Crystal; Symmetry; Functional; Result
Hf6NbN8; Fm-3m; PBEsol; "unit-cell volume 708.6 Å³; number of formula units Z 4"
TaZrN2; P-6m2; PBE; "unit-cell volume (4 atoms) 45.39 Å³; volume per atom 11.35 Å³"
Li2PbGeS4; I-42m; r2SCAN; unit-cell volume (Z = 2) 336.0 Å³
zincblende SiGe; -; GFN1-xTB (tight binding); "unit-cell volume 185.2 Å³; number of formula units Z 4"
LaCoO3 (lanthanum cobalt oxide); P63mc; PBE; "unit-cell volume (Z = 2) 122.0 Å³; volume per atom 12.20 Å³"
TaTe4; P4/mcc; PBEsol; "unit-cell volume 287.7 Å³; number of atoms in the cell 10"
hcp Hf; P63/mmc; r2SCAN+D4; unit-cell volume (2 atoms) 44.54 Å³
Ba6BiSb2Br3; C2/m; r2SCAN+SOC; "unit-cell volume 1033 Å³; number of atoms in the cell 24"